First-principles data

At the r²SCAN level, cubic Sc5AgS8 (space group F-43m) shows a vibrational free energy (50 K) of 40 meV/atom, a vibrational free energy (100 K) of 37 meV/atom, a vibrational free energy (200 K) of 22 meV/atom, a vibrational free energy (298 K) of -2 meV/atom, a vibrational free energy (600 K) of -119 meV/atom and a vibrational free energy (1000 K) of -333 meV/atom.